Simulation summary

According to DFT-r2SCAN, intermetallic Li$_{2}$PbSn (I4/mmm) has a r2SCAN square-wire resistivity ρ (w = 8 nm, T = 300 K) of 19.6 μΩ cm. According to DFT-PBEsol, the indium telluride In$_{2}$Te (P4/nmm) has a total magnetic moment per atom of 0.0 μB per atom. At the PBEsol0 level, chalcopyrite InCuS$_{2}$ (I$\bar{4}$2d) shows a computed minimum vertical band gap of 1.719 eV. In the lab, it shows a band gap of 1.56 eV. At the r2SCAN+U level, the titanium vanadium fluoride TiVF$_{6}$ (P312) shows a mass per unit volume of 3.58 g/cc and a signed distance to the hull of all other phases (positive above) of 18 meV/atom. At the r2SCAN+rVV10 level, beta-B2O3 (Cmc21) shows a formation enthalpy of -2.6 eV per atom. Experiment gives B2O3 (phase not stated) a formation enthalpy of -305.3 kcal/mol, or -2.648 eV/atom (298 K). According to r2SCAN+U, Na5Cr3O8 (C2) has a largest local moment of 2.42 μ_B, a μ_0M_s of 0.49 T and a FM stabilisation energy against the most favourable competing order of 11 meV per magnetic atom. At the DFT-r2SCAN level, intermetallic BaSrPdAl (P3m1) shows a largest local moment of 0.07 μ_B, a μ_0M_s of 0.04 T and a spin polarization ratio at the Fermi energy (absolute value) of 24 %. According to time-dependent LDA, MgCs$_{2}$GeCl$_{6}$ (Fm$\bar{3}$m) has a main EELS peak energy (TDDFT) of 21.2 eV. At the MACE-MPA-0 (machine-learned potential) level, the cesium sodium chromium fluoride Cs$_{2}$NaCrF$_{6}$ (Fm$\bar{3}$m) shows a polycrystalline shear modulus in the Voigt-Reuss-Hill approximation of 18.86 GPa, a Young's modulus (Voigt–Reuss–Hill average) of 48.05 GPa, a second-order elastic constant C$_{11}$ of 52.88 GPa, a second-order elastic constant C$_{12}$ of 26.70 GPa and a second-order elastic constant C$_{44}$ of 24.09 GPa. At the DFT-r2SCAN level, the cesium neptunium selenide CsNp$_{2}$Se$_{6}$ (Immm) shows an atomic volume of 31 A^3/atom. At the PET-OMAD-S (machine-learned potential) level, Ga$_{2}$AlP$_{2}$As (I$\bar{4}$m2) shows a B$_{0}$ of 75 GPa. At the DFT-r2SCAN level, the zirconium tin nitride ZrSnN$_{2}$ (R3m) shows an atomic volume of 17 A^3/atom.